Calculated properties

1. CrB-type manganese monoboride, double counting: fixed, bands: r2scan, kelvin: 600: r2SCAN+DMFT at 600 K with a fixed double counting, paramagnetic DMFT-calculated electronic gap of the paramagnet 0.0 eV, maximum instantaneous local moment along a single axis (DMFT) 2.17 μB [measured: MnB (Pnma): band gap 0 eV (a metal, no gap)]
2. dhcp cobalt, double counting: fixed, kelvin: 600: r2SCAN+DMFT at 600 K with a fixed double counting, paramagnetic DMFT-calculated electronic gap of the paramagnet 0.0 eV [measured: Co (A1, Fm-3m): band gap 0 eV (metallic, no gap)]
3. C3Cr2Ga3Mn2Nb2 (No. 15), double counting: fixed, bands: r2scan, kelvin: 600: r2SCAN+DMFT at 600 K with a fixed double counting, paramagnetic DMFT-calculated electronic gap of the paramagnet 0.0 eV, max. long-lived local moment mz (DMFT, PM phase) 1.26 μB, maximum instantaneous local moment along a single axis (DMFT) 2.31 μB
4. AlW (No. 129): PBEsol+DMFT at 600 K with a fixed double counting, paramagnetic DMFT-calculated electronic gap of the paramagnet 0.0 eV, DMFT mass enhancement 1.07, DMFT Sommerfeld coefficient Cel/T per formula unit 2.2 mJ/(mol K²), equal-time local moment from DMFT 1.704 μB, long-time local moment from DMFT 0.00 μB
5. N6Nb3Sc2V (No. 193), double counting: following, bands: pbesol, kelvin: 600: PBEsol+DMFT at 600 K, paramagnetic DMFT-calculated electronic gap of the paramagnet 0.0 eV, max. long-lived local moment mz (DMFT, PM phase) 2.00 μB, maximum instantaneous local moment along a single axis (DMFT) 2.42 μB
6. Ti3Nb2Mn6Sn (P-3m1), j: 0.4, double counting: fixed, bands: r2scan, kelvin: 600: r2SCAN+DMFT at 600 K with J = 0.4 eV and a fixed double counting, paramagnetic DMFT-calculated electronic gap of the paramagnet 0.0 eV, DMFT mass enhancement 1.31, DMFT Sommerfeld coefficient Cel/T per formula unit 37.6 mJ/(mol K²), max. long-lived local moment mz (DMFT, PM phase) 0.29 μB, maximum instantaneous local moment along a single axis (DMFT) 1.81 μB
7. BFe6Si2 (No. 189): PBEsol+DMFT at 600 K with a fixed double counting, paramagnetic DMFT-calculated electronic gap of the paramagnet 0.0 eV, maximum instantaneous local moment along a single axis (DMFT) 2.15 μB, max. long-lived local moment mz (DMFT, PM phase) 1.54 μB
8. CoPd5Si3 (No. 38), double counting: fixed, bands: pbesol, kelvin: 600: PBEsol+DMFT at 600 K with a fixed double counting, paramagnetic DMFT-calculated electronic gap of the paramagnet 0.0 eV, DMFT mass enhancement 1.36, DMFT Sommerfeld coefficient Cel/T per formula unit 14.2 mJ/(mol K²), max. long-lived local moment mz (DMFT, PM phase) 0.40 μB, maximum instantaneous local moment along a single axis (DMFT) 1.41 μB